Calculated properties

GaBr2I in C2/m, at a pressure of 6 GPa
functional: r2SCAN+D3(BJ)
longest distance from Ga to its first shell of neighbours: 2.439 Å
change in volume: -24.32 %